Calculated properties

cesium lutetium telluride (CsLuTe₂) (P6₃/mmc, no. 194) | r²SCAN+SOC | conventional cell volume: 305.7 Å³ | number of atoms in the cell: 8
intermetallic RhPtAgAl (F4̄3m, no. 216) | LDA | cell volume V: 232.5 Å³ | number of atoms in the cell: 16
barium gallium telluride (BaGa₄Te₇) (Pmn2₁, no. 31) | r2SCAN | unit cell volume (24 atoms): 818.6 Å³
Bi₃AsO₄F₄ (P1, no. 1) | SevenNet-0+D3(BJ) (machine-learned potential) | cell volume V (12 atoms): 203.4 Å³
Ca₅Al₂Si₃O₁₄ (C2/c, no. 15) | r2SCAN | conventional cell volume (Z = 4): 1000 Å³
AgCuIn2S4 (R3m) | r2SCAN | cell volume (hexagonal axes): 471.8 Å³ | number of atoms in the cell: 24
platinum gold chromium oxide (PtAu₂CrO₆) (Cccm, no. 66) | r²SCAN+U | unit-cell volume: 466.0 Å³ | number of atoms in the cell: 40 | volume per atom: 11.65 Å³
intermetallic Mn₅Ni (P6̄2m, no. 189) | PET-OMat-S (machine-learned potential) | conventional cell volume: 64.25 Å³ | number of formula units Z: 1